First-principles data

formula, space group, functional, result, observed
strontium chromium fluoride SrCr2F6, "C2/m, #12", r²SCAN+U, antiferromagnetic transition temperature 16 K; molecular-field ordering temperature 41 K; Curie–Weiss temperature -6.3 K; width of the magnon spectrum 6.7 meV; maximum magnon velocity 1.4 km s⁻¹; magnon velocity (minimum) 0.29 km s⁻¹, -
BiRuSbO6, "P-31c, #163", r²SCAN, antiferromagnetic transition temperature 110 K; molecular-field ordering temperature 134 K; Curie–Weiss temperature 20 K; width of the magnon spectrum 45 meV; maximum magnon velocity 13 km s⁻¹, -
silver iron gallium telluride AgFe2GaTe4, "I-42m, #121", r²SCAN, antiferromagnetic transition temperature 304 K; molecular-field ordering temperature 496 K; Curie–Weiss temperature -502 K; width of the magnon spectrum 70 meV; maximum magnon velocity 33 km s⁻¹; magnon velocity (minimum) 15 km s⁻¹, -
AgZr(BO3)2, "C2/c, #15", r²SCAN, antiferromagnetic transition temperature 29 K; molecular-field ordering temperature 101 K; Curie–Weiss temperature -97 K; width of the magnon spectrum 53 meV; maximum magnon velocity 24 km s⁻¹; magnon velocity (minimum) 6.1 km s⁻¹, -
lithium nickel oxide Li2NiO2, "P-3m1, #164", r²SCAN+U, antiferromagnetic transition temperature 45 K; molecular-field ordering temperature 71 K; Curie–Weiss temperature 65 K; width of the magnon spectrum 27 meV; maximum magnon velocity 1.3 km s⁻¹; magnon velocity (minimum) 0.61 km s⁻¹, -
lutetium ruthenium oxide LuRuO4, "P21/c, #14", r²SCAN, antiferromagnetic transition temperature 254 K; molecular-field ordering temperature 523 K; Curie–Weiss temperature -622 K; width of the magnon spectrum 110 meV; maximum magnon velocity 41 km s⁻¹; magnon velocity (minimum) 13 km s⁻¹, -
C5H8Cl3MnNO, "P21/c, #14", r²SCAN+rVV10, antiferromagnetic transition temperature 3.0 K; molecular-field ordering temperature 16 K; Curie–Weiss temperature -22 K; width of the magnon spectrum 1.4 meV; maximum magnon velocity 0.64 km s⁻¹, -
lead manganese tungsten oxide Pb2MnWO6, "Fm-3m, #225", r²SCAN+U, antiferromagnetic transition temperature 13 K; molecular-field ordering temperature 21 K; Curie–Weiss temperature -63 K; width of the magnon spectrum 4.3 meV, -
copper chromium hafnium sulfide CuCrHfS4, "P2/m, #10", r²SCAN, antiferromagnetic transition temperature 67 K; molecular-field ordering temperature 110 K; Curie–Weiss temperature 26 K; width of the magnon spectrum 34 meV; maximum magnon velocity 5.9 km s⁻¹; magnon velocity (minimum) 2.9 km s⁻¹, -
MnSeO3, "P21/c, #14", r²SCAN+U, antiferromagnetic transition temperature 15 K; molecular-field ordering temperature 30 K; Curie–Weiss temperature -28 K, "MnSeO3 (orthorhombic, distorted perovskite type, Pnma): Curie-Weiss temperature -80 K; MnSeO3 (distorted perovskite, Pnma): Néel temperature 53.5 K (neutron powder diffraction)"
potassium rhenium iodide K2ReI6, "P21/c, #14", r²SCAN+rVV10, antiferromagnetic transition temperature 17 K; molecular-field ordering temperature 31 K; Curie–Weiss temperature -78 K; width of the magnon spectrum 9.4 meV; maximum magnon velocity 7.9 km s⁻¹; magnon velocity (minimum) 1.8 km s⁻¹, -
ruthenium iridium oxide RuIrO4, "I41md, #109", r²SCAN, antiferromagnetic transition temperature 292 K; molecular-field ordering temperature 384 K; Curie–Weiss temperature -119 K; width of the magnon spectrum 459 meV, -
calcium cobalt fluoride CaCoF4, "I41/a, #88", r²SCAN+U, antiferromagnetic transition temperature 5.0 K; molecular-field ordering temperature 7.4 K; Curie–Weiss temperature -8.0 K; width of the magnon spectrum 1.3 meV; maximum magnon velocity 0.55 km s⁻¹; magnon velocity (minimum) 0.42 km s⁻¹, -
Rb2TcI4Cl2, "C2/m, #12", r²SCAN+rVV10, antiferromagnetic transition temperature 12 K; molecular-field ordering temperature 28 K; Curie–Weiss temperature -56 K; width of the magnon spectrum 7.2 meV; maximum magnon velocity 6.2 km s⁻¹, -
calcium rhodium nitride Ca2RhN2, "I4/mmm, #139", r²SCAN, antiferromagnetic transition temperature 76 K; molecular-field ordering temperature 93 K; width of the magnon spectrum 77 meV; maximum magnon velocity 38 km s⁻¹; magnon velocity (minimum) 20 km s⁻¹, -
hafnium vanadium oxide HfV2O6, "C2/m, #12", r²SCAN+U, antiferromagnetic transition temperature 16 K; molecular-field ordering temperature 64 K; Curie–Weiss temperature 58 K; width of the magnon spectrum 77 meV; maximum magnon velocity 1.8 km s⁻¹; magnon velocity (minimum) 0.62 km s⁻¹, -